## CoMn2O3 (Immm, no. 71)
MACE-MPA-0 (machine-learned potential) results
volume of the conventional unit cell: 134.2 Å³
number of atoms in the cell: 12
volume per atom: 11.18 Å³

## Pt3Pd12Ni (P4/mmm, no. 123)
r2SCAN results
unit-cell volume: 236.5 Å³
number of formula units Z: 1